Computed values

1. Zn2TeS (Cm): r2SCAN total magnetic moment 0.00 μB/formula unit
2. Co6O12H5 (P-1): r2SCAN+U total magnetic moment 0.00 μB per formula unit
3. CsBi2Br7 (cesium bismuth bromide) (P-1): HSEsol net magnetic moment 0.00 μB per formula unit
4. MoSe2 (molybdenum diselenide) (R3m): HSE06+D3 magnetic moment 0.00 μB per formula unit
5. intermetallic Zr6PtPb (F4132): r2SCAN magnetic moment 0.00 μB per formula unit
6. NaRhF6 (sodium rhodium fluoride) (R-3): WC (remark: other calculations of this phase find no net moment) magnetic moment 2.0 μB/formula unit
7. Au3P2 (gold phosphide) (P6/mmm): r2SCAN magnetic moment 0.00 μB/formula unit
8. Cr3S4-type FeTi2S4 (C2/m): r2SCAN total magnetic moment 2.15 μB per formula unit
9. CuSbTeO6 (P-31c): r2SCAN net moment per formula unit 0.1 μB
10. Mg3HfO5 (C2/m): r2SCAN net magnetisation per formula unit 0.00 μB
11. intermetallic GdV (P-1): r2SCAN total spin moment per formula unit 7.89 μB
12. BaPt3O4 (barium platinum oxide) (Pm-3n): r2SCAN total magnetic moment 0.00 μB per formula unit